First-principles data

G0W0 from r2SCAN predicts that delafossite cuprous ferrite (start: r²SCAN) has a spin splitting of the conduction band edge (r2SCAN+G0W0) of 0.00 eV and a VBM spin splitting from G0W0 with an r2SCAN starting point of 0.00 eV.